{"formula": "Zn2PoO3F2", "sg": "P-1", "xc": "r2SCAN+rVV10", "net magnetic moment [μB/formula unit]": 0.00}
{"formula": "hexagonal Laves phase Os2La", "xc": "DFT (PBEsol)", "net magnetic moment [μB/formula unit]": 0.00}
{"formula": "MnMgAg2O4", "sg": "#13", "xc": "DFT (r2SCAN)", "net magnetic moment [μB/formula unit]": 0.00}
{"formula": "Pd3Lu4", "sg": "#147", "xc": "DFT (r2SCAN)", "net magnetic moment [μB/formula unit]": 0.00}
{"formula": "GaCo4Fe3", "sg": "#123", "xc": "DFT (r2SCAN)", "net magnetic moment [μB/formula unit]": 14.97}
{"formula": "Nb2B", "sg": "#87", "xc": "DFT (r2SCAN)", "net magnetic moment [μB/formula unit]": 0.00}
{"formula": "InIrMn2", "sg": "#216", "xc": "optB88-vdW", "remark": "not the ground state", "net magnetic moment [μB/formula unit]": 7.52}
{"formula": "RhLiF6", "sg": "#148", "xc": "DFT (PBEsol)", "remark": "other calculations of this phase find no net moment", "net magnetic moment [μB/formula unit]": 2.0}
{"formula": "MoWO5", "sg": "#4", "xc": "r2SCAN+rVV10", "net magnetic moment [μB/formula unit]": 0.00}
{"formula": "TlSbSe2", "sg": "#166", "xc": "r2SCAN+rVV10", "net magnetic moment [μB/formula unit]": 0.00}
{"formula": "PdFe2MnAs8", "sg": "#10", "xc": "DFT (PBE)", "remark": "another spin order may be lower", "net magnetic moment [μB/formula unit]": 1.64}
{"formula": "In3Hf2C", "sg": "#194", "xc": "DFT (r2SCAN)", "net magnetic moment [μB/formula unit]": 0.00}
{"formula": "Sn3Zr5B", "sg": "#193", "xc": "DFT (r2SCAN)", "net magnetic moment [μB/formula unit]": 0.00}
{"formula": "ZnAu2Pd", "sg": "#123", "xc": "DFT (r2SCAN)", "net magnetic moment [μB/formula unit]": 0.00}
{"formula": "MgLiAs", "sg": "#216", "xc": "DFT (PBE)", "net magnetic moment [μB/formula unit]": 0.00}
{"formula": "Fe10MnCo", "sg": "P-1", "xc": "hybrid DFT (HSE06)", "remark": "another spin order may be lower", "net magnetic moment [μB/formula unit]": 34.98}
{"formula": "ScHfSi", "sg": "I4/mmm", "xc": "DFT (r2SCAN)", "net magnetic moment [μB/formula unit]": 0.00}
{"formula": "PdV2C", "sg": "#194", "xc": "DFT (r2SCAN)", "net magnetic moment [μB/formula unit]": 0.00}
{"formula": "MnBe3O4", "sg": "#215", "xc": "r2SCAN+U", "net magnetic moment [μB/formula unit]": 0.00}
{"formula": "Co21PdAl17Te2", "sg": "I4mm", "xc": "DFT (r2SCAN)", "net magnetic moment [μB/formula unit]": 6.35}
{"formula": "AuCo3", "sg": "#221", "xc": "AM05", "remark": "another spin order may be lower", "net magnetic moment [μB/formula unit]": 5.04}
{"formula": "Ti2NaTe2Se", "sg": "#166", "xc": "DFT (r2SCAN)", "net magnetic moment [μB/formula unit]": 0.00}
{"formula": "CoCr2P", "sg": "#121", "xc": "DFT (PBE)", "net magnetic moment [μB/formula unit]": 0.00}
{"formula": "Lu3Sc2Ge3", "sg": "P63/mcm", "xc": "DFT (PBEsol)", "net magnetic moment [μB/formula unit]": 0.00}